DFT results

glaserite-type K3ScV2O8 was studied in DFT (r2SCAN), where its electron Fröhlich coupling constant equals 4.64, its binding energy of the electron polaron equals 260 meV, its polaron effective mass m*p (electron) equals 5.6 mₑ, its valence-band Fröhlich constant equals 6.67 and its mean LO phonon frequency ωLO equals 52 meV.
Sr2InGaO5 [Cmc21] was studied in DFT (r2SCAN), where its electron Fröhlich coupling constant equals 1.62, its binding energy of the electron polaron equals 98 meV, its polaron effective mass m*p (electron) equals 0.44 mₑ, its valence-band Fröhlich constant equals 5.28, its binding energy of the hole polaron equals 343 meV and its mean LO phonon frequency ωLO equals 59 meV.
Within r2SCAN+rVV10 and r2SCAN, YSiTe3 [#162] is found to have an electron Fröhlich coupling constant of 0.556, a binding energy of the electron polaron of 13 meV, a polaron effective mass m*p (electron) of 0.50 mₑ, a valence-band Fröhlich constant of 0.708, a binding energy of the hole polaron of 17 meV and a mean LO phonon frequency ωLO of 24 meV.
Within r2SCAN+rVV10 and r2SCAN, CaSb2F8 [#12] is found to have an electron Fröhlich coupling constant of 5.28, a binding energy of the electron polaron of 240 meV, a valence-band Fröhlich constant of 12.1 and a mean LO phonon frequency ωLO of 42 meV.
Within r2SCAN+rVV10 and r2SCAN, Ba2LaInS5 [#36] is found to have an electron Fröhlich coupling constant of 1.47, a binding energy of the electron polaron of 45 meV, a polaron effective mass m*p (electron) of 0.43 mₑ, a valence-band Fröhlich constant of 2.79, a binding energy of the hole polaron of 88 meV and a mean LO phonon frequency ωLO of 30 meV.
Nd2Si2O7 [#14] was studied in DFT (r2SCAN), where its electron Fröhlich coupling constant equals 5.27, its binding energy of the electron polaron equals 328 meV, its valence-band Fröhlich constant equals 6.42 and its mean LO phonon frequency ωLO equals 57 meV.
Within r2SCAN+rVV10 and r2SCAN, Ba3InAs3 [#62] is found to have an electron Fröhlich coupling constant of 1.05, a binding energy of the electron polaron of 21 meV, a polaron effective mass m*p (electron) of 0.52 mₑ, a valence-band Fröhlich constant of 1.08, a binding energy of the hole polaron of 21 meV and a polaron-renormalized hole effective mass of 0.55 mₑ.
Within DFT (r2SCAN), La2Ag2O2TeS [#99] is found to have an electron Fröhlich coupling constant of 1.21, a binding energy of the electron polaron of 44 meV, a polaron effective mass m*p (electron) of 0.44 mₑ, a valence-band Fröhlich constant of 1.80, a binding energy of the hole polaron of 66 meV and a polaron-renormalized hole effective mass of 0.88 mₑ.
Within DFT (r2SCAN), Rb2LiGaF6 [R-3m] is found to have an electron Fröhlich coupling constant of 4.57, a binding energy of the electron polaron of 213 meV, a polaron effective mass m*p (electron) of 1.9 mₑ, a valence-band Fröhlich constant of 17.2 and a mean LO phonon frequency ωLO of 44 meV.
Ba3In2O5F2 [#139] was studied in DFT (r2SCAN), where its electron Fröhlich coupling constant equals 2.68, its binding energy of the electron polaron equals 118 meV, its polaron effective mass m*p (electron) equals 0.64 mₑ, its valence-band Fröhlich constant equals 4.62, its binding energy of the hole polaron equals 209 meV and its mean LO phonon frequency ωLO equals 42 meV.
Within DFT (r2SCAN), Sr2C3 [#43] is found to have an electron Fröhlich coupling constant of 1.84, a binding energy of the electron polaron of 92 meV, a polaron effective mass m*p (electron) of 2.2 mₑ, a valence-band Fröhlich constant of 1.66, a binding energy of the hole polaron of 83 meV and a polaron-renormalized hole effective mass of 1.7 mₑ.
Within r2SCAN+rVV10 and r2SCAN, Ba2SmInSe5 [#36] is found to have an electron Fröhlich coupling constant of 1.12, a binding energy of the electron polaron of 24 meV, a polaron effective mass m*p (electron) of 0.30 mₑ, a valence-band Fröhlich constant of 2.02, a binding energy of the hole polaron of 44 meV and a polaron-renormalized hole effective mass of 1.2 mₑ.
Within DFT (r2SCAN), SrGeTeO6 [#149] is found to have an electron Fröhlich coupling constant of 2.18, a binding energy of the electron polaron of 134 meV, a polaron effective mass m*p (electron) of 0.73 mₑ and a mean LO phonon frequency ωLO of 60 meV.
scheelite-type PbMoO4 was studied in DFT (r2SCAN), where its electron Fröhlich coupling constant equals 4.32, its binding energy of the electron polaron equals 167 meV, its valence-band Fröhlich constant equals 4.39, its binding energy of the hole polaron equals 172 meV and its mean LO phonon frequency ωLO equals 37 meV.
Within DFT (r2SCAN), Ti3O3N2 [#8] is found to have an electron Fröhlich coupling constant of 1.48, a binding energy of the electron polaron of 135 meV and a mean LO phonon frequency ωLO of 90 meV.
Li8PtO6 [#148] was studied in DFT (r2SCAN), where its electron Fröhlich coupling constant equals 4.25, its binding energy of the electron polaron equals 349 meV, its polaron effective mass m*p (electron) equals 11 mₑ, its valence-band Fröhlich constant equals 3.89, its binding energy of the hole polaron equals 317 meV and its polaron-renormalized hole effective mass equals 7.6 mₑ.
CaAl2Si2O8 [#165] was studied in DFT (r2SCAN), where its electron Fröhlich coupling constant equals 2.32, its binding energy of the electron polaron equals 171 meV, its polaron effective mass m*p (electron) equals 0.75 mₑ, its valence-band Fröhlich constant equals 5.78 and its mean LO phonon frequency ωLO equals 71 meV.
Within DFT (r2SCAN), cubic BaZrO3 is found to have an electron Fröhlich coupling constant of 2.26, a binding energy of the electron polaron of 162 meV, a polaron effective mass m*p (electron) of 0.94 mₑ, a valence-band Fröhlich constant of 3.92, a binding energy of the hole polaron of 287 meV and a polaron-renormalized hole effective mass of 5.2 mₑ.
Within DFT (r2SCAN), Zr2Pd2GaBi [#122] is found to have an electron Fröhlich coupling constant of 0.163, a binding energy of the electron polaron of 4.0 meV, a polaron effective mass m*p (electron) of 0.63 mₑ, a valence-band Fröhlich constant of 0.208, a binding energy of the hole polaron of 5.2 meV and a polaron-renormalized hole effective mass of 1.0 mₑ.
MgP2 [#96] was studied in DFT (r2SCAN), where its electron Fröhlich coupling constant equals 0.653, its binding energy of the electron polaron equals 25 meV and its mean LO phonon frequency ωLO equals 39 meV.
BaZn2F6 [#162] was studied in DFT (r2SCAN), where its electron Fröhlich coupling constant equals 4.97, its binding energy of the electron polaron equals 196 meV, its polaron effective mass m*p (electron) equals 2.0 mₑ, its valence-band Fröhlich constant equals 20.8 and its mean LO phonon frequency ωLO equals 37 meV.
SrYCuTe2Se [#63] was studied in r2SCAN+rVV10 and r2SCAN, where its electron Fröhlich coupling constant equals 1.07, its binding energy of the electron polaron equals 24 meV, its polaron effective mass m*p (electron) equals 0.61 mₑ, its valence-band Fröhlich constant equals 1.03, its binding energy of the hole polaron equals 23 meV and its polaron-renormalized hole effective mass equals 0.53 mₑ.
Within DFT (r2SCAN), NaTm(SO4)2 [P21/m] is found to have an electron Fröhlich coupling constant of 7.87, a valence-band Fröhlich constant of 11.7 and a mean LO phonon frequency ωLO of 50 meV.
Within DFT (r2SCAN), BaHf(BO3)2 [#148] is found to have an electron Fröhlich coupling constant of 4.83, a binding energy of the electron polaron of 267 meV, a valence-band Fröhlich constant of 7.94 and a mean LO phonon frequency ωLO of 53 meV.